Computed values

## MnNiCu2 (P4/mmm)
DFT (r2SCAN) results
unit cell volume: 47.52 Å³
number of atoms in the cell: 4
volume per atom: 11.88 Å³

## TiFeNiIr (Pmmm, #47)
DFT (r2SCAN) results
unit cell volume: 51.76 Å³
number of atoms in the cell: 4

## BaY₂Mg₂C₃ (P1̄, #2)
DFT (r2SCAN) results
unit cell volume: 1851 Å³
number of atoms in the cell: 80

## PdNi3Ge2 (P4mm)
PET-OMat-S (machine-learned potential) results
unit cell volume: 79.16 Å³
number of formula units Z: 1

## BAl6P6As (R3m)
PET-MAD-S 1.6 (machine-learned potential) results
unit cell volume (hexagonal axes): 823.9 Å³
number of formula units Z: 3

## SnPbS₄ (I4̄, #82)
DFT (LDA) results
unit cell volume (12 atoms): 308.1 Å³

## KLiS (P-6m2)
DFT (PBE) results
unit cell volume: 70.26 Å³
number of atoms in the cell: 3

## Ta₃Co₂ (I4/mmm, #139)
r2SCAN+rVV10 results
unit cell volume: 148.0 Å³
number of atoms in the cell: 10